Simulation summary

At the r2SCAN with the gap of HSE06, with independent particles level, Ag2Mg5Sb4 in I-4 shows a film k at 365 nm of 2.52 and a Re(ñ) of the film at 365 nm of 4.26.

At the r2SCAN+U with the gap of HSE06, with independent particles level, MgO3V in Cmcm shows a film k at 365 nm of 0.00 and a Re(ñ) of the film at 365 nm of 1.87.

At the r2SCAN, with independent particles level, B2Co3Sc in P6/mmm shows a film k at 365 nm of 2.39 and a Re(ñ) of the film at 365 nm of 2.53.

According to r2SCAN with the gap of HSE06, with independent particles, InI in Fm-3m has a film k at 365 nm of 1.21 and a Re(ñ) of the film at 365 nm of 3.55.

According to r2SCAN, with independent particles, famatinite-type AsCu3Se4 has a film k at 365 nm of 1.60 and a Re(ñ) of the film at 365 nm of 2.35.

According to r2SCAN, with independent particles, MnP-type zirconium monotelluride has a film k at 365 nm of 1.88 and a Re(ñ) of the film at 365 nm of 2.71.

According to r2SCAN, with independent particles, ZrGeTe in P4/nmm has a film k at 365 nm of 2.12 and a Re(ñ) of the film at 365 nm of 3.31.

At the r2SCAN, with independent particles level, As2BaCu3 in C2/m shows a film k at 365 nm of 1.87 and a Re(ñ) of the film at 365 nm of 2.66.